First-principles data

When trigonal CoNi3Pt2 [P3m1, No. 156] is calculated with HSEsol (remark: another spin order may be lower), the total magnetic moment is 5.02 μB per formula unit. We ran r²SCAN+rVV10 on rhombohedral CuAlP2Se6 [R3, No. 146] and found that its total spin moment is 0.00 μB per formula unit. When cubic ScPb3 [Pm-3m, No. 221] is calculated with DFT (r2SCAN), the magnetic moment is 0.00 μB/formula unit. When tetragonal AuNbO2Br4 [I4/m, No. 87] is calculated with r²SCAN+rVV10, the net moment m per formula unit is 0.00 Bohr magnetons. When cubic Cu3HfSe4 [P-43m, No. 215] is calculated with DFT (r2SCAN), the total spin moment is 0.00 μB/formula unit. When tetragonal Cs2CdI2Cl2 [I4/mmm, No. 139] is calculated with DFT (r2SCAN), the net moment is 0.00 μB/formula unit. When Sc2AlC MAX phase is calculated with DFT-PBEsol, the magnetic moment is 0.00 μB/formula unit. We ran r²SCAN+rVV10 on tetragonal Zr2AlSb2 [P4/nmm, No. 129] and found that its total magnetic moment is 0.00 μB/formula unit. We ran HSE06+D3 on Na2Ti2As2O [I4/mmm] (remark: in its own antiferromagnetic order) and found that its magnetic moment per formula unit is 0.00 μB. When Bi2TcO5 [C2/m] is calculated with DFT (r2SCAN), the net magnetic moment is 0.00 μB/formula unit. We ran DFT (LDA) on tetragonal FeAlSn [I4mm, No. 107] (remark: other calculations of this phase find no net moment) and found that its magnetic moment is 0.90 μB/formula unit. When tetragonal Mn3Al [I4/mmm, No. 139] is calculated with DFT (LDA), the net moment m per formula unit is 1.14 Bohr magnetons. When tetragonal Fe4CoNi3 [I4/mmm, No. 139] is calculated with WC (remark: another spin order may be lower), the total spin moment per formula unit is 13.62 μB. We ran r²SCAN+U on tetragonal BiMnO4 [I41/amd, No. 141] and found that its magnetic moment per formula unit is 2.00 μB. When cubic Tb3Pd4In [Im-3m, No. 229] is calculated with DFT (r2SCAN) (remark: 4f moments left out), the net magnetic moment is 0.00 μB per formula unit. We ran DFT-PBEsol on cubic Nb3CrRu4 [Im-3m, No. 229] (remark: another spin order may be lower) and found that its total magnetic moment is 3.74 μB/formula unit. When La3Ir2 [R-3] is calculated with DFT-PBEsol, the total magnetization is 0.00 μB per formula unit. When monoclinic TmCuMo2O8 [P2/c, No. 13] is calculated with hybrid DFT (HSE06) (remark: 4f moments left out), the total spin moment is 0.00 μB per formula unit. We ran DFT (r2SCAN) on rhombohedral Ti2Ta2N3 [R-3m, No. 166] and found that its total magnetic moment is 0.00 μB/formula unit. We ran DFT (r2SCAN) on orthorhombic VFe14Ge [Cmmm, No. 65] and found that its magnetic moment per formula unit is 33.85 μB. We ran DFT (r2SCAN) on tetragonal Fe2CoAlC [P4/mmm, No. 123] and found that its total magnetic moment per formula unit is 0.00 μB. When cubic LuTaIr2 [Fm-3m, No. 225] is calculated with DFT (r2SCAN), the magnetic moment per formula unit is 0.00 μB. We ran DFT-PBE on triclinic GeAs2O4F2 [P1, No. 1] and found that its total magnetic moment per formula unit is 0.00 μB. When cubic Fe2NiSi [F-43m, No. 216] is calculated with PBEsol+SOC, the total spin moment per formula unit is 4.63 μB.